Simulation summary

## triclinic Li₂₅Zr₁₂CN₂₃ (P1, triclinic)
r2SCAN meta-GGA results
unit cell volume (Z = 1): 612.4 Å³

## rhombohedral Na₄ZnAs₂ (R3̄m, rhombohedral)
PBEsol+U results
unit cell volume (hexagonal axes, 21 atoms): 557.5 Å³

## tetragonal Ru₂WSi (I4/mmm, tetragonal)
r2SCAN meta-GGA results
cell volume V (Z = 2): 111.2 Å³
volume per atom: 13.90 Å³

## tetragonal Mg₄PdAl (I422, tetragonal)
PET-OMAD-S (machine-learned potential) results
cell volume (12 atoms): 233.2 Å³

## rhombohedral Hf₂InN (R3̄m, rhombohedral)
SOGGA results
unit cell volume (hexagonal axes): 195.2 Å³
number of formula units Z: 3

## KF (Fm-3m)
GGA-PBEsol results
cell volume: 149.4 Å³
number of formula units Z: 4

## monoclinic Ba₈Ag₂AsP (C2/m, monoclinic)
PET-MAD-S 1.6 (machine-learned potential) results
conventional cell volume: 1212 Å³
number of atoms in the cell: 24
volume per atom: 50.49 Å³

## cubic TaPtGa (F4̄3m, cubic)
DFT-LDA results
conventional cell volume: 210.6 Å³
number of atoms in the cell: 12

## NiAgCu2 (P4mm)
GGA-PBEsol results
volume of the conventional unit cell: 49.93 Å³
number of atoms in the cell: 4
volume per atom: 12.48 Å³

## monoclinic InAl₃As₃Sb (Cm, monoclinic)
SevenNet-l3i5+D3(BJ) (machine-learned potential) results
volume of the conventional unit cell: 413.2 Å³
number of atoms in the cell: 16

## hexagonal Re₃Ru₂Be (P6̄2m, hexagonal)
r2SCAN meta-GGA results
volume of the conventional unit cell (6 atoms): 81.30 Å³

## Zn5Se4S (I-4)
r2SCAN meta-GGA results
unit cell volume: 441.2 Å³
number of formula units Z: 2
volume per atom: 22.06 Å³

## monoclinic MnGe₂O₆ (C2/c, monoclinic)
r2SCAN+U results
volume of the conventional unit cell (Z = 4): 429.8 Å³

## orthorhombic WPt₂Ni (Pmmm, orthorhombic)
SOGGA results
unit-cell volume: 55.30 Å³
number of atoms in the cell: 4
volume per atom: 13.83 Å³

## antiperovskite manganese copper nitride (Pm3̄m, cubic)
GGA-PBE results
unit cell volume: 56.30 Å³
number of formula units Z: 1

## monoclinic CaMg₃Si₄O₁₂ (C2, monoclinic)
r2SCAN meta-GGA results
cell volume V (Z = 2): 433.2 Å³

## monoclinic manganese(II) oxide (Pm, monoclinic)
r2SCAN+U results
cell volume (10 atoms): 129.2 Å³

## Pd6SiSb (P4/mmm)
r2SCAN meta-GGA results
unit-cell volume (8 atoms): 122.1 Å³
volume per atom: 15.27 Å³

## Pd3Cd (Pm-3m)
r2SCAN-L results
cell volume V (Z = 1): 65.06 Å³

## tetragonal SrRhTl₆ (P4/mmm, tetragonal)
r2SCAN meta-GGA results
volume of the conventional unit cell (8 atoms): 230.0 Å³

## hexagonal rhodium monotelluride (P6₃/mmc, hexagonal)
PET-OMAD-S (machine-learned potential) results
unit cell volume (Z = 2): 78.75 Å³

## C12H8AgN5O3 (C2)
rVV10 results
unit-cell volume (58 atoms): 626.9 Å³

## Ni2Pt3Au (P4/mmm)
r2SCAN meta-GGA results
conventional cell volume (Z = 1): 85.38 Å³

## tetragonal Nb₈Ni₂AlSi (P422, tetragonal)
PET-OMat-S (machine-learned potential) results
unit cell volume (Z = 1): 197.8 Å³

## orthorhombic MnFe₃Al₂ (Cmmm, orthorhombic)
r2SCAN meta-GGA results
cell volume V: 152.0 Å³
number of atoms in the cell: 12

## Y3Mg3CuZnGa (P-6)
r2SCAN meta-GGA results
volume of the conventional unit cell (Z = 1): 199.4 Å³

## In4S3Te3 (C2/m)
rVV10 results
conventional cell volume (20 atoms): 573.9 Å³

## cubic Ta₅Nb₃ (Im3̄m, cubic)
r2SCAN meta-GGA results
unit cell volume: 288.6 Å³
number of formula units Z: 2

## triclinic (HCl)(AsCl₄)(Cl₂)Cl (P1̄, triclinic)
r2SCAN+rVV10 results
cell volume V (20 atoms): 528.4 Å³

## Nb6PdAs (Pm-3)
GGA-PBEsol results
volume of the conventional unit cell: 133.7 Å³
number of atoms in the cell: 8

## tetragonal SrIrPdGaSn (P4/nmm, tetragonal)
r2SCAN meta-GGA results
conventional cell volume (Z = 2): 210.4 Å³

## rutile hafnium oxide
DFT-LDA results
unit cell volume (6 atoms): 72.38 Å³